Calculated properties

We ran DFT-r2SCAN on orthorhombic intermetallic BaYNi10 (No. 47) and found that its magnetic moment is 0.4 μB/atom.

When rhombohedral intermetallic La8CoRh3 (No. 166) is calculated with DFT-r2SCAN, the magnetic moment is 0.1 μB/atom.

When tetragonal intermetallic MnRh2Al3 (No. 123) (+1.5% biaxial strain parallel to (001), zero out-of-plane strain) is calculated with HISS (remark: doubtful: the cell isn't fully relaxed), the magnetic moment is 0.6 μB/atom.

When orthorhombic La2WO6 (lanthanum tungsten oxide) (No. 31) is calculated with DFT-r2SCAN, the magnetic moment is 0.0 μB/atom.

We ran DFT-r2SCAN on orthorhombic TlCuPu2O8 (thallium copper plutonium oxide) (No. 65) and found that its magnetic moment is 0.0 μB/atom.

We ran DFT-r2SCAN on cubic intermetallic YbPd2Sn (No. 225) and found that its magnetic moment is 0.1 μB/atom.

We ran DFT (LDA) on rhombohedral Cu2AlBiO6 (copper aluminum bismuth oxide) (No. 146) and found that its magnetic moment is 0.0 μB/atom.

We ran rev-vdW-DF2 on trigonal intermetallic Ni3Pd3Cd2 (No. 164) (SL with (m, n) = (2, 2)) and found that its magnetic moment is 0.2 μB/atom.